At the HSE06 with spin-orbit coupling level, SrBi2Se4 (R-3m) shows a computed band gap of 0.52 eV.
According to DD-r2SCANH, CsAuZnTe2 (Cmme) has a computed band gap of 2.62 eV.
At the hybrid DFT (HSE06) level, In2BiAs (I-42d) shows a computed band gap of 0.00 eV.
According to hybrid DFT (HSE06), C6H6AgClO4 (Cmcm) has a computed band gap of 4.30 eV.
According to LC-ωPBE, IrAlF6 (R-3) has a computed band gap of 10.66 eV.
At the hybrid DFT (HSE06) level, FeNi6Pd (P-6m2) shows a computed band gap of 0.00 eV.
At the r2SCAN+U level, hexagonal K2MnF6 shows a computed band gap of 4.08 eV.
According to DFT (r2SCAN), Fe4Al3 (I4/mmm) has a computed band gap of 0.00 eV.
According to hybrid DFT (HSE06), SrNb2O3(PO4)2 (R-3c) has a computed band gap of 3.95 eV.
At the DFT-LDA level, ordered Cd0.6Hg0.4Se (I-4m2) (under uniaxial strain of +1% in the [100] direction) shows a computed band gap of 0.00 eV.
At the r2SCAN+rVV10 level, YAu2InSe5 (P-1) shows a computed band gap of 0.44 eV.
According to r2SCAN+rVV10, Hf4Ir4BiSb3 (P-43m) has a computed band gap of 0.94 eV.